Calculated properties

crystal & space group & theory & cell volume [Å³] & number of formula units Z \\
\hline
CsCuO & No. 63 & r2SCAN+rVV10 & 302.3 & 4 \\